Simulation summary

Be2Si2P3As in C2 by r2SCAN => volume of the conventional unit cell 275.4 Å³, number of atoms in the cell 16
Ga2AlN3 (gallium aluminum nitride) in P3m1 by PBEsol => volume of the unit cell 66.41 Å³, number of atoms in the cell 6
BaCu2S2 (barium copper sulfide) in I4/mmm by r2SCAN => cell volume V 191.1 Å³, number of formula units Z 2
antiferroelectric potassium cyanide by PBEsol => volume of the unit cell 133.2 Å³, number of formula units Z 2
MgScYAl in F-43m by r2SCAN => volume of the unit cell (16 atoms) 365.4 Å³, volume per atom 22.84 Å³
In4PSb3 in P3m1 by PBEsol => volume of the unit cell 257.5 Å³, number of atoms in the cell 8
Ca2SrTeN4 in Pmn21 by HSE06 => volume of the conventional unit cell (Z = 2) 292.9 Å³
Ca-Pd-Mg compound Ca2Pd2Mg in Immm by HISS => conventional cell volume (Z = 2) 232.2 Å³, volume per atom 23.22 Å³
Sc4AlN5 (scandium aluminum nitride) in Cmc21 by r2SCAN => unit-cell volume (160 atoms) 1798 Å³, volume per atom 11.24 Å³
CsNi2B2 (cesium nickel boride) in Pmm2 by r2SCAN => unit cell volume (10 atoms) 196.7 Å³
Pb3SeTe2 in P-3m1 by MACE-MPA-0 (machine-learned potential) => unit cell volume (Z = 1) 201.9 Å³, volume per atom 33.65 Å³
Ti2MoNi in P4/mmm by HSE03+SOC => cell volume V 58.28 Å³, number of atoms in the cell 4, volume per atom 14.57 Å³
KRh6As4 (potassium rhodium arsenide) in P-6m2 by LDA => cell volume 165.9 Å³, number of formula units Z 1
Sc2AlSe (scandium aluminum selenide) in R3m by MS1 => unit cell volume (hexagonal axes, 12 atoms) 259.5 Å³
ScTaO4 in I-4m2 by PET-OMat-S (machine-learned potential) => cell volume (12 atoms) 162.0 Å³
Ca4AlGa3O10 (calcium aluminum gallium oxide) in C2 by MACE-MPA-0+D3(BJ) (machine-learned potential) => unit cell volume (36 atoms) 430.9 Å³, volume per atom 11.97 Å³
TiK2TeO6 in R3 by r2SCAN => cell volume V (hexagonal axes, Z = 3) 441.9 Å³
InTiO3 (indium titanium oxide) in C2/m by r²SCAN+U => volume of the conventional unit cell 265.4 Å³, number of atoms in the cell 20, volume per atom 13.27 Å³
Ca2OsH6 (calcium osmium hydride) in Fm-3m by PBEsol => cell volume V (36 atoms) 365.3 Å³
In2ScAlO6 (indium scandium aluminum oxide) in P4/mmm by PBEsol => volume of the unit cell 113.5 Å³, number of formula units Z 1
NaAlS2 (sodium aluminum sulfide) in I-42d by PET-OMAD-S (machine-learned potential) => cell volume V (Z = 4) 357.2 Å³
Ti6Al2C (titanium aluminum carbide) in Fm-3m by PBEsol => volume of the conventional unit cell (36 atoms) 543.4 Å³
LiAlI4 (lithium tetraiodoaluminate) in I-4 by PET-OMat-S (machine-learned potential) => conventional cell volume 539.0 Å³, number of atoms in the cell 12
CaHfZr2N4 (calcium hafnium zirconium nitride) in Imma by r2SCAN => unit cell volume (Z = 4) 395.5 Å³
PtNiGe2 (platinum nickel germanide) in Pmc21 by HSE06 => unit cell volume 117.6 Å³, number of atoms in the cell 8
SrCaRuCuO6 in R3 by TM (remark: doubtful: the cell isn't fully relaxed) => volume of the unit cell (hexagonal axes) 351.4 Å³, number of atoms in the cell 30, volume per atom 11.71 Å³
CsSeO2F in Pnma by r2SCAN => volume of the conventional unit cell 814.8 Å³, number of atoms in the cell 40
La-Y-Au compound La3YAu2 in Pmc21 by r2SCAN => unit cell volume (Z = 2) 355.1 Å³
Y6CoBiSb (yttrium cobalt bismuth antimonide) in P-6 by PET-OMat-S (machine-learned potential) => unit cell volume (9 atoms) 246.0 Å³
HgCd3Sb4AsP3 in Cm by r2SCAN => cell volume 580.5 Å³, number of formula units Z 2
L12 Cu3Al in Pm-3m by r2SCAN => conventional cell volume 48.28 Å³, number of formula units Z 1
TiSnF8 (titanium tin fluoride) in Cmmm by PBE+D3(BJ) => volume of the unit cell (20 atoms) 263.7 Å³